Computed values

| Formula | Space group | System | Functional | Remark | Result |
|---|---|---|---|---|---|
| Ca3Y3Sn4 | Amm2 | - | r²SCAN | - | interband part of Im ε(ω) at a photon energy of 3 eV 12; interband part of Im ε(ω) at a photon energy of 5 eV 7.6 |
| Ti5B6 | Cmmm | - | r²SCAN | - | real part ε_1 of the complex permittivity for 633 nm light 7.1; ε_2 at 633 nm 17 |
| Cu2NpIrO8 | Cmmm | - | r²SCAN+U | - | E_form -1.52 eV atom⁻¹ |
| ordered Mg0.125Zn0.875O | Cm | interstitial O | r²SCAN with HSE06 band edges | further charges may be stable | zero-phonon transition energy for electron capture by the q = +1 defect 2.02 eV; relaxation energy E_rel (electron capture, initial charge +1) 0.62 eV; ⟨ħω⟩ (e⁻ capture, initial q = +1) 94 meV; Huang–Rhys factor (lower bound) for electron capture in the +1 charge state 6.6; classical electron capture barrier for charge state +1 0.79 eV; photoluminescence peak energy for radiative recombination of a conduction-band electron with the defect in charge state +1 1.40 eV |
| AgMgRhH6 | F-43m | - | GGA-PBEsol | - | minimum optical phonon frequency ω_min at the Γ point (imaginary modes negative) -320.5 cm⁻¹; mean clamped-ion dielectric constant 6.368; direction-averaged n(0) 2.523; birefringence (n_e − n_o) 0.000 |
| HfS2 | P63mc | - | r²SCAN+D3(BJ) | - | minimum optical phonon frequency ω_min at the Γ point (imaginary modes negative) 18.89 cm⁻¹ |
| PbGeSeTe | R3m | - | GGA-PBEsol | - | minimum optical phonon frequency ω_min at the Γ point (imaginary modes negative) 58.17 cm⁻¹ |
| RbNa2Bi | Pmmn | - | r²SCAN+rVV10 | - | effective electron mass in the a direction 0.068 m_e; m_e*[001] 0.087 m_e; m_e* along b 0.11 m_e |
| Y8SbAs3Te4 | R-3m | - | r²SCAN+rVV10 | - | size of the As NMR quadrupolar coupling C_Q 6.20 MHz; As NQR frequency ν_NQR (highest line) 3.51 MHz |
| Sr5Zn4In | P4/mmm | - | r²SCAN | - | N(E_F) 0.67 per eV per atom |
| CrB-type SrGe | - | - | r²SCAN+rVV10, from the Fermi surface | - | directionally averaged Drude plasma energy 2.56 eV |
| Li4GeO4 | Cmcm | n-type carriers | HSE06 + SOC | - | Seebeck coefficient at 300 K and a carrier concentration of 1e+18 cm⁻³ -421 uV/K; Seebeck coefficient at 300 K and a carrier concentration of 1e+19 cm⁻³ -229 uV/K; Seebeck coefficient at 300 K and a carrier concentration of 1e+20 cm⁻³ -78 uV/K |